Simulation summary

When CuB2C8N8 in C2/m is calculated with r2SCAN+rVV10, the E above hull is 633 meV/atom, the atomization energy per atom is 5.82 eV per atom and the volumetric mass density is 1.74 g/cm3.
We ran r2SCAN on SnHfY in P4/nmm and found that its average QTAIM atomic volume of Y is 17.9 Å³, its average QTAIM atomic volume of Hf is 21.4 Å³ and its average QTAIM atomic volume of Sn is 38.2 Å³.
When CoFe4B2P in I4/mcm is calculated with r2SCAN, the pressure coefficient of the highest-frequency mode is 3.4 cm-1/GPa, the Gruneisen parameter of the highest phonon mode is 1.12, the min. Grüneisen γ (modes ≥ 50 cm-1) is 1.12 and the bulk modulus (K) is 206 GPa.
We ran r2SCAN on BaP3 in C2/m and found that its min. optical phonon freq. at Γ (imag. as negative) is 68.00 cm-1.
When Ba3GeO in Imma is calculated with PBEsol, the bulk modulus is 42 GPa.
We ran HSE06 on Pt2PdP6 in P2_1/c and found that its calculated energy band gap is 1.1 eV.
We ran r2SCAN on the (10-10) surface of Ti5Sb3 in P6_3/mcm and found that its surface energy σ is 1.2 J/m².
We ran r2SCAN+rVV10 on TlInGa2Cl8 in P-3 and found that its electron density-of-states effective mass is 1.6 mₑ, its 300 K effective density of conduction-band states NC is 5e+19 per cm³, its energy difference between the first and second conduction bands is 0.08 eV, its hole effective mass is 3.0 mₑ, its effective hole mass for density of states calculations is 5.6 mₑ and its Nv at room temperature is 3.3e+20 per cm³.
We ran r2SCAN on Mg8AuSn2 in Immm and found that its Sn-site Vzz is -1.84 ×10²¹ V/m² and its (Vxx − Vyy)/Vzz at the Sn site is 0.81.
When La4Zr3O12 in R-3 is calculated with r2SCAN, the elastic shear modulus is 78 GPa and the Young's modulus is 198 GPa.
We ran HSE06 on the (100) surface of CuTb2KS4 in Cmcm (top layer CuTb2KS4, then CuTb2KS4, from the bulk band edges) (remark: 4f levels left out) and found that its surface ionization potential is 5.1 eV.
We ran r2SCAN+U on BaNiSe2O6 in R-3 and found that its enthalpy of formation is -1.6 eV per atom.
When amorphous Sb24Ge8S68 is calculated with r2SCAN+rVV10 (remark: a learned potential made the glass), the gravimetric density is 3.467 g/cm3, the Young's modulus is 18.479 GPa, the mean coordination number (MCN) is 2.470, the mean bond length ⟨d⟩ is 2.376 angstrom and the formation energy E_f is -0.169 eV per atom.
We ran HSE06 + spin-orbit coupling on stannite SnCdCu2S4 and found that its 600 K intrinsic carrier concentration is 6.8e+14 per cm³ and its 900 K intrinsic carrier concentration is 4.9e+16 per cm³.
When Al0.625Ga0.375As0.125Sb0.875/Ga0.5Al0.5Sb, (110) orientation, at the in-plane lattice constant of AlAs0.1875Sb0.8125 is calculated with HSE06 + spin-orbit coupling, the ΔEc (Ga0.5Al0.5Sb relative to Al0.625Ga0.375As0.125Sb0.875) is -0.079 eV, the ΔEv (Al0.625Ga0.375As0.125Sb0.875 relative to Ga0.5Al0.5Sb) is -0.159 eV, the calculated bandgap of Al0.625Ga0.375As0.125Sb0.875 is 1.334 eV and the calculated bandgap of Ga0.5Al0.5Sb is 1.095 eV.
When GaNi6La2Si in C2/m is calculated with r2SCAN, the resistivity × MFP, worst axis is 21.8 ×10⁻¹⁶ Ω m².
We ran r2SCAN on Pd14MnTe in Amm2 and found that its spontaneous magnetization is 0.081 T and its spin polarization at the Fermi level is -23 %.
We ran r2SCAN+rVV10 on GeTaTe4 in Cmc21 and found that its Ge 4s contribution to N(EF) in states per eV per Ge atom is 0.066, its Ge 4p contribution to N(EF) in states per eV per Ge atom is 0.20, its Ta 5d contribution to N(EF) in states per eV per Ta atom is 0.59, its Te 5s contribution to N(EF) in states per eV per Te atom is 0.023 and its Te 5p contribution to N(EF) in states per eV per Te atom is 0.47.
We ran PBEsol on Be2TeSe in Cmmm and found that its volume is 20 Å3/atom.
When the (110) surface of ZnRh2Mo in P4/mmm (3.9 Å thick) is calculated with r2SCAN+rVV10, the electron work function is 4.7 eV.
When KHBr2 in I4/mcm is calculated with LDA, the conduction-band effective mass is 0.34 mₑ.
We ran r2SCAN on Pd3YBa4O12 in R-3m and found that its average partial charge on barium by Bader partitioning is 1.62 e, its average partial charge on yttrium by Bader partitioning is 2.18 e, its average partial charge on palladium by Bader partitioning is 1.49 e and its average partial charge on oxygen by Bader partitioning is -1.09 e.
When amorphous As27Ge19Te40Se14 is calculated with r2SCAN+rVV10 (remark: a learned potential made the glass; this method failed its lab check; its conductivities tend to be low), the κAF(100 K) is 0.123 W/mK, the κAF(150 K) is 0.128 W/mK, the κAF(200 K) is 0.130 W/mK, the κAF(250 K) is 0.131 W/mK, the κAF(400 K) is 0.133 W/mK and the κAF(500 K) is 0.133 W/mK.
We ran r2SCAN + spin-orbit coupling on HgMgTe2 in R3m and found that its spin-orbit split-off energy is 0.73 eV, its spin-orbit-induced spin splitting in the valence band is 1 meV, its spin-splitting energy ΔE (CB) is 13 meV and its coefficient α of the linear-in-k spin splitting in the conduction band is 1.0 eV Å.
When BaSr2P2O8 in R-3m is calculated with r2SCAN, the specific heat at constant volume at 298 K is 0.456 J g⁻¹ K⁻¹.
When IrCr5 in P4/mmm is calculated with r2SCAN, the elastic shear modulus is 111 GPa, the Young's modulus is 257 GPa, the Poisson ratio is 0.16, the volumetric mass density is 9.51 g/cm3, the incompressibility K is 125 GPa and the Ranganathan–Ostoja-Starzewski anisotropy index is 0.06.
We ran r2SCAN+rVV10 on the (010) surface of GeSiS3 in P2_1/c (top layer S, then Ge) and found that its out-of-plane displacement of outer sulfur atoms (positive away from the slab centre) is -0.06 angstrom.
We ran r2SCAN on Dy/Ga2AsP(001) and found that its interfacial energy is -3.53 J/m².
We ran r2SCAN+rVV10 on cubic CdF2(110) on top of cubic Ca3BiN(110) and found that its ideal work of separation is 2.54 J/m² and its shortest distance across the interface is 2.21 angstrom.
We ran r2SCAN+rVV10 on the (101) surface of CuLi3O3 in P4_2/mnm and found that its surface ionization potential is 4.8 eV.
When RhNiTiHf in F-43m is calculated with r2SCAN, the bulk modulus is 173 GPa.
When VPbCsBr6 in C2 is calculated with r2SCAN+U+rVV10, the E above hull is 79 meV/atom, the volumetric mass density is 4.08 g/cm3 and the formation energy with SOC is -1.201 eV per atom.